First-principles data

Compound & Space group & Case & Method & Electron work function [eV] \\
\hline
SrCa2Ag2Al7 & R-3m, no. 166 & (0001) slab, outermost layer Al, subsurface Ca & r²SCAN & 3.8 \\
LaCuGe2 & Cmcm, no. 63 & (131) slab, outermost layer Cu, subsurface Ge & r²SCAN & 3.8 \\
WSb2S & C2/m, no. 12 & (110) slab, 6.3 Å thick film & r²SCAN & 4.6 \\
Sc3IrGa2 & P4/mmm, no. 123 & (101) slab, outermost layer ScGa, subsurface ScIr & r²SCAN & 3.3 \\
Sr7Bi3O2 & I4/mmm, no. 139 & (001) slab, outermost layer SrBi, subsurface O & r²SCAN+rVV10 & 3.2 \\
V4MoMn & P4/mmm, no. 123 & (203) slab & r²SCAN & 4.0 \\
Li12MgZn12In4Ge16 & I-43m, no. 217 & (110) slab & r²SCAN & 4.3 \\
CaNi3Zn2 & Cmmm, no. 65 & (041) slab, spin-unpolarized & r²SCAN & 3.6 \\